Simulation summary

monoclinic NbHoO3 (space group No. 4) by r²SCAN+U -> unit-cell volume (20 atoms) 249.2 Å³
rhombohedral Hf3Ge3N8 (space group No. 146) by PET-OMat-S (machine-learned potential) -> unit-cell volume (hexagonal axes) 573.1 Å³, number of formula units Z 3, volume per atom 13.65 Å³